r2SCAN with spin-orbit coupling in second variation predicts that tetragonal intermetallic Mn$_{11}$Pd$_{21}$ in P4/mmm, #123 has an orbital moment m$_{L}$ of the most magnetic atom calculated with r²SCAN of 0.007 Bohr magnetons.